[r2SCAN meta-GGA] Mg3Sn5 (No. 65): density of states at the Fermi level with spin-orbit coupling = 0.42 per eV per atom
[r2SCAN meta-GGA] V8W5 (No. 166): density of states at the Fermi level with spin-orbit coupling = 0.55 per eV per atom, atomization energy per atom with SOC = 5.74 eV/atom